Calculated properties

At the GGA-PBEsol level, IrCuAl2 in P4/mmm shows a lowest Γ-point phonon frequency excluding acoustic modes (imaginary reported as negative) of 120.9 cm-1, an ab-plane electron-phonon resistivity at room temperature of 12.35 μΩ-cm, a 300 K lattice-scattering resistivity along c of 10.43 μΩ-cm, a dimensionless electron–phonon coupling λ_el-ph of 0.533 and an electronic mean free path at room temperature of 16.97 nm.
At the GGA-PBEsol level, LiF in Fm-3m shows a Hill shear modulus of 53.79 GPa, a Hill-averaged Young's modulus of 130.1 GPa, an elastic stiffness c11 of 132.9 GPa, an elastic stiffness c12 of 45.44 GPa and an elastic stiffness c44 of 61.76 GPa. When LiF (Fm-3m) is measured, the shear modulus is 48.82 GPa (NaCl structure, polycrystal, 298 K, Voigt-Reuss-Hill average of single-crystal constants, from single-crystal elastic constants), the Young's modulus is 118.64 GPa (NaCl structure, polycrystal, 298 K, Voigt-Reuss-Hill average of single-crystal constants, from single-crystal elastic constants), the C11 is 113.97 GPa (NaCl type, single crystal, 298 K), the C12 is 47.7 GPa (NaCl structure) and the C44 is 63 GPa (rock-salt, single crystal, 293 K).
According to r²SCAN, SrPtSb in P-6m2 has a phonon-limited electrical resistivity at room temperature in the lowest-resistivity direction of 18.69 μΩ-cm, a maximum-to-minimum directional resistivity ratio of 5.68, a r2SCAN electron-phonon resistivity at 77 K in the Ziman approximation of 5.64 μΩ-cm, a temperature coefficient of resistivity (TCR) due to electron-phonon scattering at room temperature, calculated with r2SCAN of 0.342 % per K, a Drude relaxation time at room temperature (r2SCAN) of 8.3 fs and a ħω_p (r²SCAN) of 4.79 eV.
At the HSE06 level, LiCdScO3 in Imm2 shows a V/N of 11.4 Å^3/atom.